DFT-r2SCAN run on BaPdSnSi2 in I4mm finished: interband part of Im ε(ω) at a photon energy of 3 eV = 14, interband part of Im ε(ω) at a photon energy of 5 eV = 7.2